First-principles data

crystal; space group; method; remark; result
PrCo12B6; R-3m, #166; r²SCAN; 4f moments left out; "log moment slope with log volume 1.60; hydrostatic bulk modulus 215 GPa"
Ba5As2PO; Cmc21; HSE06; -; calculated band gap 0.7 eV
In5AlP4Bi2; P3m1; PET-OMat-S (machine-learned potential); -; formation energy -0.1 eV per atom
C6H7BrClN; P-1; HSE06; -; calculated band gap 4.8 eV